* Ca$_{3}$SbP [Pmmn]: r²SCAN+rVV10 bulk modulus 46 GPa
* Ti$_{3}$VC$_{2}$Ge$_{2}$ [P3m1]: GGA-PBEsol bulk modulus 178 GPa
* MgCu$_{4}$Zn$_{2}$ [I4/mmm]: r²SCAN bulk modulus 113 GPa
* Ga2Se5 [C2]: r²SCAN+rVV10 bulk modulus 20 GPa
* NiSnPd3Al [P-6m2]: PET-OMat-S (machine-learned potential) bulk modulus 148 GPa
* Y$_{3}$Ge$_{4}$ [Cmcm]: r²SCAN bulk modulus 80 GPa
* K3Pb5ThF17 [#1]: r²SCAN bulk modulus 42 GPa
* Fe$_{2}$Co [P$\bar{3}$m1]: r²SCAN bulk modulus 198 GPa
* TiGeTe [Immm]: r²SCAN+rVV10 bulk modulus 87 GPa
* ZnInAsS [R3m]: r²SCAN+rVV10 bulk modulus 64 GPa
* YRh$_{4}$Ag [F$\bar{4}$3m]: r²SCAN bulk modulus 175 GPa
* Ca$_{2}$Ni$_{4}$SnSi [P$\bar{3}$m1]: r²SCAN bulk modulus 76 GPa